With DFT-r2SCAN, we obtain for rhombohedral Sr3CaPt6Zn2 (space group R3m, no. 160) a unit-cell volume (hexagonal axes, 36 atoms) of 701.1 Å³.
With PBEsol+SOC, we obtain for tetragonal Ru2N (space group I4_1/amd, no. 141) a cell volume (12 atoms) of 132.8 Å³.